First-principles data

VWMo6 in Cmmm
functional: DFT-r2SCAN
hyperbolic bandwidth: 0.00 eV
avg. Im ε_inter for λ from 800 to 2500 nm: 27

CuZn2 in Cmcm
functional: DFT-r2SCAN
hyperbolic bandwidth: 0.00 eV
avg. Im ε_inter for λ from 800 to 2500 nm: 7.6

Ag7Ga3 in C2/m
functional: DFT-r2SCAN
hyperbolic bandwidth: 0.00 eV
avg. Im ε_inter for λ from 800 to 2500 nm: 45

Mg3AuIn in C2/m
functional: DFT-r2SCAN
hyperbolic bandwidth: 0.00 eV
avg. Im ε_inter for λ from 800 to 2500 nm: 39

Ba2Au2Al in C2/m
functional: DFT-r2SCAN
hyperbolic bandwidth: 0.00 eV
avg. Im ε_inter for λ from 800 to 2500 nm: 32

SmZn2 in Imma
functional: DFT-r2SCAN
hyperbolic bandwidth: 0.00 eV
avg. Im ε_inter for λ from 800 to 2500 nm: 36

Y3Al in P63/mmc
functional: DFT-r2SCAN
hyperbolic bandwidth: 0.00 eV
avg. Im ε_inter for λ from 800 to 2500 nm: 29

ordered BaPt3Sb0.5P0.5 in C2/m
functional: DFT-r2SCAN
hyperbolic bandwidth: 0.00 eV
avg. Im ε_inter for λ from 800 to 2500 nm: 28